Computed values

crystal, symmetry, case, measured, theory, result
orthorhombic ZnSiN2, Pna21, "+1% biaxial strain in the (001) plane, other dimensions held", "ZnSiN2 (Pna21): refractive index 2.18 (film, at 676.4 nm, in the basal plane, TM guided mode, assumed to be n_y)", r2SCAN+D3(BJ), lowest optical phonon frequency at Γ (imaginary shown as negative) 143.9 cm^-1; ε_∞ (isotropic average) 4.806; directionally averaged long-wavelength refractive index 2.192
trigonal SnHf2S2Se4, No. 156, "+3% biaxial strain parallel to (0001), zero out-of-plane strain", -, r2SCAN+D3(BJ), lowest optical phonon frequency at Γ (imaginary shown as negative) 15.08 cm^-1